Simulation summary

hexagonal KTl (space group P63/mmc, No. 194), holes
functional: r2SCAN with spin–orbit coupling
remark: The undoped crystal's own electrons and holes change the coefficient by 10 μV/K or more up to 10²⁰ per cm³ at 300 K, up to 10²⁰ at 600 K and up to 10²⁰ at 900 K, and the second set's often at heavier doping and lower temperature too. Those values, of which some even have their sign reversed, hang on the overlap, and on giving electrons and holes the same relaxation time. r2SCAN can close a real gap
(PF/τ)_max (300 K): 12 ×10¹⁰ W/(m K² s)
(PF/τ)_max (600 K): 27 ×10¹⁰ W/(m K² s)
(PF/τ)_max (900 K): 48 ×10¹⁰ W/(m K² s)

orthorhombic BaLa2MgO5 (space group Immm, No. 71), holes
functional: r2SCAN with spin–orbit coupling
(PF/τ)_max (300 K): 16 ×10¹⁰ W/(m K² s)
(PF/τ)_max (600 K): 25 ×10¹⁰ W/(m K² s)
(PF/τ)_max (900 K): 27 ×10¹⁰ W/(m K² s)